DFT results

According to DFT-r2SCAN, hexagonal CaScAl in P6₃/mmc, no. 194 has an imaginary part of the dielectric constant due to interband transitions at 3 eV of 11 and an imaginary part of the dielectric constant due to interband transitions at 5 eV of 6.6.